formula, symmetry, system, theory, remark, result
In₄CdSb₄Se, "R3m, no. 160", -, r²SCAN+rVV10, -, density 5.64 g/cm³; energy above competing phases 18 meV/atom; cohesive energy 2.87 eV/atom
NiCo₄Sc₅, "P4/mmm, no. 123", "uniaxial strain ∥ [100]: +2.4%, transverse dimensions constant", r2SCAN meta-GGA, -, lowest optical phonon at the zone centre (negative if imaginary) 62.91 cm⁻¹
Al₄O₉B₂, "Cmc2₁, no. 36", -, HSE06 hybrid DFT, -, theoretical band gap 6.78 eV
CeAm5N6, C2/m, -, r2SCAN meta-GGA, -, magnetic moment 2.58 μB per atom
Sn₂CuSb₃, "Cc, no. 9", -, r²SCAN+rVV10, -, states at the Fermi level per eV per atom of its element (Cu 3d) 0.026; states at the Fermi level per eV per atom of its element (Sn 5s) 0.019; states at the Fermi level per eV per atom of its element (Sn 5p) 0.020; states at the Fermi level per eV per atom of its element (Sb 5s) 0.008; states at the Fermi level per eV per atom of its element (Sb 5p) 0.058
Au₂Mg₃Sr, "P6/mmm, no. 191", -, r2SCAN meta-GGA, -, permittivity at 633 nm (ε1) -17; permittivity at 633 nm (ε2) 10
Fe₈MnSc₃, "R3m, no. 160", -, r²SCAN with spin–orbit coupling, -, magnetic anisotropy constant -0.076 MJ/m³; magnetic anisotropy energy -0.0090 meV per magnetic atom; spin magnetisation 1.33 T
CaBa₃Te₂O₉, "P3̄m1, no. 164", -, r2SCAN meta-GGA, "metallic, and in good metals electrons carry most of the heat", bulk over shear modulus 1.72; longitudinal sound speed 5.79 km/s; transverse sound speed 3.32 km/s; mean sound speed 3.68 km/s; Debye temperature 441 K; minimum lattice thermal conductivity 1.1 W/(m K)
Co₄YB, "P6/mmm, no. 191", -, r2SCAN meta-GGA, -, width of hyperbolic range 0.00 eV; mean interband ε2 from 800 to 2500 nm 46
BaSiP₂O₈, "C2/m, no. 12", -, MACE-MPA-0 (machine-learned potential), -, shear modulus (Hill average) 54.26 GPa; Young's modulus (Hill average) 132.8 GPa; Poisson's ratio (Hill average) 0.224; longitudinal speed of sound in a polycrystal 6.356 km/s; transverse speed of sound in a polycrystal 3.792 km/s; elastic Debye temperature 531.0 K
AgCuCa, "P2₁/c, no. 14", -, r2SCAN meta-GGA, -, formation energy -0.18 eV per atom
NiAs-type CoS(101̄0) slab, "P6₃/mmc, no. 194", thickness t = 5.7 Å, DFT (PBEsol), -, surface energy 0.55 J/m²
SnSbS2Cl, P21/m, -, r²SCAN+rVV10 shifted to the HSE06 gap, -, refractive index at long wavelengths 3.02; electronic permittivity 9.14; refractive index at 589 nm 3.90; birefringence at long wavelengths 1.187; birefringence at 589 nm 2.599; onset of direct absorption at 1 per μm 1.72 eV
hcp Tl (101̄0)/tetragonal Ba₂HfS₄ (001) stack, -, -, r²SCAN+rVV10, this method failed a lab check: work of separation, work of separation 0.48 J/m²
TaNbRuPt, Pmmm, -, r2SCAN meta-GGA, -, nearest neighbours (Nb–Ru) 2.79 Å; nearest neighbours (Ta–Pt) 2.79 Å
Sc₃YSb₄, "Cmmm, no. 65", -, r²SCAN+rVV10, -, nearest neighbours (Sc–Sb) 2.91 Å; nearest neighbours (Y–Sb) 3.03 Å